Computed values

RbCeTa2O7 in P4/mmm; r2SCAN+U; net moment 0.00 μB/formula unit